Calculated properties

LiNbO2 (P63/mmc) by rev-vdW-DF2 => density 5.73 g/cm³, energy above competing phases -119 meV/atom
CaCuAs (P63/mmc, no. 194) by r2SCAN+rVV10 => density 5.02 g/cm³, energy above competing phases 21 meV/atom, cohesive energy 4.06 eV/atom, states at Fermi level 0.12 per eV per atom
Ba2YInS5 (Cmc21, no. 36) by r2SCAN+rVV10 => density 4.45 g/cm³, energy above competing phases 5 meV/atom, cohesive energy 5.03 eV/atom
CaAu2 (I4/mmm, no. 139), without spin polarization by DFT (r2SCAN) => density 11.24 g/cm³, cohesive energy 3.68 eV/atom, states at Fermi level 0.35 per eV per atom
Mn2FeIrAs2 (P-4m2, no. 115) by DFT (r2SCAN) => density 9.16 g/cm³, cohesive energy 4.26 eV/atom, states at Fermi level 0.32 per eV per atom
Ni22ZnB6 (Fm-3m) by DFT (PBEsol) => density 8.58 g/cm³, states at Fermi level 0.81 per eV per atom
perovskite sodium magnesium hydride by r2SCAN+rVV10 => density 1.54 g/cm³, energy above competing phases -21 meV/atom, cohesive energy 2.30 eV/atom
WSb2O6 (Fmm2) by optB86b-vdW => density 6.93 g/cm³; vs experiment: WSb2O6 (tungstibite, P21212): density 6.9 g/cm³ (single crystal)
GeSb3AsTe4 (P3m1, no. 156) by r2SCAN+D4 => density 6.41 g/cm³, states at Fermi level 0.01 per eV per atom
Ti3Ru3BeGe2 (P-62m, no. 189) by DFT (r2SCAN) => density 8.11 g/cm³, cohesive energy 5.70 eV/atom, states at Fermi level 0.10 per eV per atom
AgRhS2 (R-3m, no. 166) by DFT (r2SCAN) => density 5.90 g/cm³, energy above competing phases -27 meV/atom, cohesive energy 4.02 eV/atom
PdMoF7 (Imma, no. 74) by r2SCAN+U => density 3.74 g/cm³, energy above competing phases 36 meV/atom
RaAl2S4 (I422, no. 97) by DFT (r2SCAN) => density 3.59 g/cm³, energy above competing phases 8 meV/atom, cohesive energy 4.62 eV/atom
CdSc2O4 (Fd-3m, no. 227) by DFT (PBE) => density 4.75 g/cm³, energy above competing phases -13 meV/atom, cohesive energy 5.90 eV/atom
Sc2TcRh (Fm-3m, no. 225) by DFT (r2SCAN) => density 7.26 g/cm³, energy above competing phases 125 meV/atom, cohesive energy 5.48 eV/atom, states at Fermi level 0.85 per eV per atom
La2MnGeO6 (R-3, no. 148) by r2SCAN+U => density 6.76 g/cm³, energy above competing phases 4 meV/atom
Tl2WMoO8 (P3, no. 143) by r2SCAN+rVV10 => density 6.61 g/cm³, energy above competing phases 70 meV/atom, cohesive energy 5.24 eV/atom
La2NBr3 (Ibam, no. 72) by DFT (r2SCAN) => density 5.30 g/cm³, cohesive energy 4.99 eV/atom
Pd3Bi (P63/mmc, no. 194) by DFT (r2SCAN) => density 12.69 g/cm³, energy above competing phases 28 meV/atom, cohesive energy 3.86 eV/atom, states at Fermi level 0.67 per eV per atom
MnOCl2 (Immm) by r2SCAN+U+rVV10 => density 3.45 g/cm³, energy above competing phases 237 meV/atom
La3AlO (Pm-3m, no. 221) by DFT (r2SCAN) => density 5.97 g/cm³, energy above competing phases -28 meV/atom, cohesive energy 5.10 eV/atom, states at Fermi level 0.49 per eV per atom
LuIr2Ge (I4/mmm, no. 139), without spin polarization by DFT (PBE) => density 14.11 g/cm³, cohesive energy 6.12 eV/atom, states at Fermi level 0.69 per eV per atom
K2GeO2F2 (I4/mmm) by r2SCAN+rVV10 => density 3.98 g/cm³, energy above competing phases 129 meV/atom, cohesive energy 4.29 eV/atom
BaPd2Cd2 (P4/mmm) by DFT (r2SCAN) => density 7.90 g/cm³, energy above competing phases 29 meV/atom, cohesive energy 2.98 eV/atom, states at Fermi level 0.34 per eV per atom
BaLaAgTe3 (Cmcm, no. 63) by DFT (r2SCAN) => density 6.06 g/cm³, energy above competing phases -42 meV/atom, cohesive energy 4.18 eV/atom
CsMo2O3(PO4)2 (P21/c, no. 14) by r2SCAN+U => density 3.73 g/cm³, energy above competing phases -5 meV/atom
ErB3O6 (P21, no. 4) by DFT (PBE) => density 5.71 g/cm³
Cu3Al (I4/mmm) by DFT (r2SCAN) => density 7.50 g/cm³, cohesive energy 4.02 eV/atom, states at Fermi level 0.31 per eV per atom
Ac4NiMn2PdO12 (R-3, no. 148) by r2SCAN+U => density 9.06 g/cm³, energy above competing phases 26 meV/atom
HfMnIr2 (Fm-3m, no. 225) by DFT (r2SCAN) => density 16.17 g/cm³, cohesive energy 6.77 eV/atom, states at Fermi level 0.19 per eV per atom
SrFe(SO4)2 (P-1) by r2SCAN+U => density 3.64 g/cm³, energy above competing phases 28 meV/atom
SmRh2Al3 (P6/mmm, no. 191) by DFT (PBE) => density 6.87 g/cm³, energy above competing phases 53 meV/atom, states at Fermi level 0.71 per eV per atom